## ScNbMoGa in Cmm2
PET-OMAD-S (machine-learned potential) results
cell volume: 136.5 Å³
number of atoms in the cell: 8